GaCrWO6 [No. 102], at a temperature of 300 K
functional: r²SCAN+U
lattice thermal conductivity within one 100 nm grain (a): 7.0 W/(m K)
lattice thermal conductivity within one 100 nm grain (b): 7.0 W/(m K)
lattice thermal conductivity within one 100 nm grain (c): 5.3 W/(m K)

Ba4SnP4 [No. 137], at a temperature of 600 K
functional: r²SCAN+rVV10
lattice thermal conductivity within one 100 nm grain (a): 0.68 W/(m K)
lattice thermal conductivity within one 100 nm grain (b): 0.68 W/(m K)
lattice thermal conductivity within one 100 nm grain (c): 0.63 W/(m K)